DFT results

When a N-site vacancy in SrSi7N10 in #7 (Wyckoff position 2a (0.63, 0.13, 0.3)) is calculated with DFT-HSE06 (remark: further charges may be stable), the (3+/1+) defect level above the top of the valence band is 1.30 eV, the (3+/1+) defect level below the bottom of the conduction band is 4.02 eV, the (1+/0) defect level above the top of the valence band is 2.96 eV, the (1+/0) defect level below the bottom of the conduction band is 2.36 eV, the (0/1-) defect level above the top of the valence band is 3.15 eV and the (0/1-) defect level below the bottom of the conduction band is 2.17 eV.
When Sn4AuRh3La2 in #115 is calculated with DFT-r2SCAN, the interband imaginary permittivity ε″ at 3 eV is 7.9 and the interband imaginary permittivity ε″ at 5 eV is 7.5.
We ran DFT-r2SCAN on Ni3MnHf2 in #166 and found that its net magnetic moment μ is 0.52 Bohr magnetons per atom.
We ran DFT-PBEsol on CuIrRuNb in #47 and found that its N(E) within ~0.2 eV of EF is 0.897 states/eV per atom and its average Fermi velocity is 2.938 10⁵ m/s.
We ran DFT-r2SCAN on InNi5Si in #123 and found that its ρλ along the worst axis is 13.0 ×10⁻¹⁶ Ω m².
We ran DFT-r2SCAN on EuClF in #129 (T = 300 K) and found that its phonon frequency below which 50% of the heat is carried is 56 cm⁻¹ and its phonon frequency below which 90% of the heat is carried is 228 cm⁻¹.
We ran DFT-r2SCAN on NiLaSi2 in #65 and found that its heat of formation is -0.76 eV atom⁻¹.
We ran r2SCAN+rVV10 on YSr2Se3 in #164 (remark: metallic, and in good metals electrons carry most of the heat) and found that its B/G is 1.57, its longitudinal wave velocity is 4.64 km/s, its transverse elastic wave velocity vt is 2.73 km/s, its vm is 3.02 km/s, its TD is 298 K and its minimum lattice thermal conductivity is 0.62 W/mK.
We ran DFT-HSE06 on O vacancy in Sm2CoScO6 in P21/c (site 4e at 0.33 0.03 0.24) (remark: further charges may be stable; 4f levels left out) and found that its (1+/0) defect level above the top of the valence band is 3.06 eV and its (1+/0) defect level below the bottom of the conduction band is 1.24 eV.
When GaZr3N in #63 is calculated with DFT-r2SCAN, the G is 97 GPa and the Young's modulus is 241 GPa.
When K5NpS6 in C2/m is calculated with r2SCAN+rVV10, the energy above the hull (EAH) is 122 meV/atom, the atomization energy per atom is 3.65 eV atom⁻¹, the mass density is 3.05 g/cc and the spin-orbit-corrected formation energy per atom is -1.344 eV atom⁻¹.
When SnRuMn2 in #216 (parallel spins) is calculated with WC, the N(E) within ~0.4 eV of EF is 1.072 states/eV per atom, the spin polarisation of the electronic states near the Fermi level is -22.24 % and the maximum spin magnetic moment on a single atom is 3.437 μB.
We ran SevenNet-0 (machine-learned potential) on Ca4TiSiO8 in Cmmm and found that its heat of formation is -3.03 eV atom⁻¹.
When CuBaLiAs2 in #119 is calculated with DFT-r2SCAN, the number of 4p electrons per arsenic atom in filled states is 4.3 and the mean energy of the filled arsenic 4p states measured from the Fermi level is -3.14 eV.
We ran DFT-PBEsol on Zn5In2Se8 in I-4m2 and found that its directionally averaged hole effective mass (harmonic mean) is 0.273 m0.
When GdOAt in #129 is calculated with r2SCAN+rVV10, the net magnetic moment μ is 0.00 Bohr magnetons per atom.
When VZnO3 in #63 (T = 300 K) is calculated with r2SCAN+U, the phonon frequency below which 50% of the heat is carried is 60 cm⁻¹ and the phonon frequency below which 90% of the heat is carried is 355 cm⁻¹.
When SnRbCsF4 in #107 is calculated with DFT-HSE06, the computed band gap Eg is 4.43 eV.
We ran HSE06+SOC on MgS0.375Se0.625/MgSe0.9375Te0.0625 on InP(001) and found that its conduction band offset Ec(second layer) − Ec(first layer) is -0.039 eV, its valence band offset Ev(first layer) − Ev(second layer) is -0.464 eV, its computed Eg(first layer) is 3.686 eV and its computed Eg(second layer) is 3.183 eV.
We ran DFT-HSE06 on the Zr 3d5/2 core level of Ba4Zr3TiO12 in P4/mmm and found that its EB measured from E_VBM is 177.62 eV.
We ran r2SCAN+rVV10 on R-3m PdCoO2(01-12) on Pm-3m Mg3NF3(100) (remark: this method failed a lab check: work of separation) and found that its work per unit area to separate the interface into two free surfaces is 1.64 J/m2.
When GaBa3O4F in #140 is calculated with DFT-r2SCAN, the average phonon frequency of the Ba atoms is 102 cm⁻¹, the average phonon frequency of the Ga atoms is 249 cm⁻¹, the average phonon frequency of the O atoms is 334 cm⁻¹ and the average phonon frequency of the F atoms is 227 cm⁻¹.
We ran DFT-r2SCAN on PtTa5 in #12 and found that its elastic stiffness C46 is 4.2 GPa.
We ran DFT (LDA) on WTa2Mo6 in P-31m and found that its N(E) within ~0.2 eV of EF is 0.482 states/eV per atom.
When AlFeSrO4 in #82 is calculated with r2SCAN+U, the Néel temperature is 6.4 K, the mean-field estimate of the ordering temperature is 12 K, the θCW is -11 K, the magnon bandwidth is 1.4 meV, the maximum spin-wave velocity is 0.76 km/s and the lowest magnon velocity is 0.13 km/s.
We ran DFT-HSE06 on Nb5TiGe3 in #146 and found that its average volume per atom is 18.0 Å³/atom.
Experimentally, unstrained SiO2 (α-quartz, P3121) has a band gap of 8.9 eV. When coesite (SiO2) (-0.8% biaxial strain parallel to (010)) is calculated with DSH, the computed band gap Eg is 10.20 eV.
When Sc3SeI4Cl3 in #156 is calculated with r2SCAN+rVV10 shifted to the HSE06 gap, the static refractive index n(0) is 2.16, the electronic dielectric constant is 4.68, the 589 nm refractive index is 2.30, the optical birefringence (λ → ∞) is 0.122, the birefringence at a wavelength of 589 nm is 0.170 and the lowest photon energy with direct absorption coefficient α_dir ≥ 1 μm⁻¹ is 2.86 eV.
When AgPd2 in #139 is calculated with DFT-r2SCAN, the Vzz at the Pd nucleus is -3.32 ×10²¹ V/m², the asymmetry parameter of the electric field gradient at Pd is 0.00, the size of the Pd NMR quadrupolar coupling CQ is 53.0 MHz, the frequency of the uppermost Pd NQR line is 15.9 MHz, the Vzz at the Ag nucleus is -1.57 ×10²¹ V/m² and the asymmetry parameter of the electric field gradient at Ag is 0.00.
When NH4CaCl3 in Pmc21 is calculated with DFT-r2SCAN, the mean Ca Bader volume is 13.0 Å3, the mean N Bader volume is 16.6 Å3, the mean H Bader volume is 3.2 Å3 and the mean Cl Bader volume is 34.8 Å3.
When MgZr4In in Cmmm is calculated with DFT-r2SCAN, the Vzz at the Mg nucleus is -1.79 ×10²¹ V/m², the asymmetry parameter of the electric field gradient at Mg is 0.04, the size of the Mg NMR quadrupolar coupling CQ is 8.59 MHz, the frequency of the uppermost Mg NQR line is 2.58 MHz, the Vzz at the In nucleus is -9.44 ×10²¹ V/m² and the asymmetry parameter of the electric field gradient at In is 0.02.
We ran DFT-r2SCAN on Pt4Co3V2 in #12 and found that its D(EF) with spin-orbit interaction is 0.79 per eV per atom and its atomization energy per atom with SOC is 5.21 eV atom⁻¹.